Within r²SCAN, HfMoN2 (space group #187) is found to have a unit cell volume of 50.36 Å³ and a number of atoms in the cell of 4. Within MS-B86bl, Pb3SeO4I2 (space group #38) is found to have a cell volume V of 458.6 Å³ and a number of formula units Z of 2. Within PET-MAD-S 1.6 (machine-learned potential), CsTlClBr (space group P4mm) is found to have a unit cell volume of 164.1 Å³ and a number of atoms in the cell of 4. Within r²SCAN, PdZnAs (space group #216) is found to have a unit cell volume (12 atoms) of 208.9 Å³. arsenopyrite-type RuSbS was studied in r²SCAN, where its unit-cell volume equals 222.0 Å³ and its number of atoms in the cell equals 12. Within r²SCAN, Sr2Fe2Ge2C (space group C2/m) is found to have a unit cell volume (14 atoms) of 276.2 Å³ and a volume per atom of 19.73 Å³. NiSi2 (space group #140) was studied in r2SCAN+rVV10, where its cell volume equals 145.4 Å³ and its number of formula units Z equals 4. Within GGA-PBEsol, SrCa2Zn2Ga2 (space group #166) is found to have a cell volume V (hexagonal axes) of 521.1 Å³ and a number of formula units Z of 3.